Calculated properties

formula, symmetry, theory, result
AgV2S4, No. 12, r²SCAN + spin-orbit coupling, "orbital moments (spins along [0.14 0 1], Ag) 0.003 μB; orbital moments (spins along [0.14 0 1], V) -0.023 μB; orbital moments (spins along b, Ag) 0.004 μB; orbital moments (spins along b, V) -0.020 μB"
Ti2VAl, No. 225, r²SCAN + spin-orbit coupling, "orbital moments (spins along a, Ti) -0.003 μB; orbital moments (spins along a, V) -0.021 μB"
YNb3Fe8, No. 156, r²SCAN + spin-orbit coupling, "orbital moments (spins along c, Y) -0.004 μB; orbital moments (spins along a, Y) -0.003 μB"
V2CoSi, No. 40, r²SCAN + spin-orbit coupling, "orbital moments (spins along a, Co) 0.029 μB"
RbCrSnTe3, P21/m, r²SCAN + spin-orbit coupling, "orbital moments (spins along b, Cr) 0.021 μB"
KMnTe2, No. 119, r²SCAN + spin-orbit coupling, "orbital moments (spins along a, Mn) 0.044 μB"
Mn2Ni3As, R-3m, r²SCAN + spin-orbit coupling, "orbital moments (spins along c, As) 0.002 μB; orbital moments (spins along a, Ni) 0.022 μB; orbital moments (spins along a, As) 0.000 μB"
TiTaFeRu, P4mm, r²SCAN + spin-orbit coupling, "orbital moments (spins along a, Fe) 0.031 μB; orbital moments (spins along a, Ru) 0.004 μB"
YMnCo, No. 74, r²SCAN + spin-orbit coupling, "orbital moments (spins along b, Y) -0.007 μB; orbital moments (spins along b, Co) 0.071 μB; orbital moments (spins along c, Co) 0.070 μB"
ScZrMnCo3, No. 160, r²SCAN + spin-orbit coupling, "orbital moments (spins along a, Co) 0.072 μB"
Hg2MnF8, No. 12, r²SCAN + spin-orbit coupling, "orbital moments (spins along b, Mn) -0.022 μB"
MnAu2, No. 139, r²SCAN + spin-orbit coupling, "orbital moments (spins along c, Mn) 0.000 μB; orbital moments (spins along c, Au) 0.016 μB; orbital moments (spins along a, Au) 0.024 μB"
Co6NiPt12, R-3, r²SCAN + spin-orbit coupling, "orbital moments (spins along a, Ni) 0.010 μB"
FeNi2PtN, P4/mmm, r²SCAN + spin-orbit coupling, "orbital moments (spins along c, Ni) 0.009 μB; orbital moments (spins along c, Pt) 0.118 μB; orbital moments (spins along c, N) 0.000 μB"
MnRe2O8, No. 12, r²SCAN + spin-orbit coupling, "orbital moments (spins along b, Mn) 0.006 μB; orbital moments (spins along b, Re) 0.000 μB"
YNi4Pt, Cmmm, r²SCAN + spin-orbit coupling, "orbital moments (spins along c, Pt) 0.038 μB; orbital moments (spins along a, Pt) 0.049 μB"